Computed values

With r²SCAN, we obtain for Sc3Zr3RuTe2 (space group P-62m, No. 189) a states at Fermi level with spin-orbit coupling of 0.45 per eV per atom.
Calculations on CePu2H8 (space group Immm, No. 71) with r²SCAN yield a states at Fermi level with spin-orbit coupling of 0.47 per eV per atom.
Calculations on Y4MgAu (space group F-43m, No. 216) with r²SCAN yield a states at Fermi level with spin-orbit coupling of 1.07 per eV per atom.
With r²SCAN, we obtain for Ca3Pt3Al8 (space group C2/m, No. 12) a states at Fermi level with spin-orbit coupling of 0.28 per eV per atom and a cohesive energy with spin-orbit coupling of 4.37 eV/atom.
Calculations on Y2MgIr2 (space group Immm, No. 71) with r²SCAN yield a states at Fermi level with spin-orbit coupling of 0.43 per eV per atom and a cohesive energy with spin-orbit coupling of 5.32 eV/atom.
With r²SCAN, we obtain for SrAu2In4 (space group Cmmm) a states at Fermi level with spin-orbit coupling of 0.31 per eV per atom.
Calculations on SrPd2AlSn (space group P4/nmm, No. 129) with r²SCAN yield a states at Fermi level with spin-orbit coupling of 0.57 per eV per atom.
With r²SCAN, we obtain for PtAg3Au4 (space group I4/mmm) a states at Fermi level with spin-orbit coupling of 0.31 per eV per atom.